Calculated properties

compound	space group	case	theory	result
NiRhAl2	P4/mmm	-	r²SCAN	softest optical mode frequency at q = 0 (negative if unstable) 129.3 1/cm
monoclinic HfTiS4	P2/m, #10	free-standing 2D crystal, 3 layers thick	PET-OMat-S+D3(BJ) (machine-learned potential)	cleavage energy Ecl 0.47 J m⁻²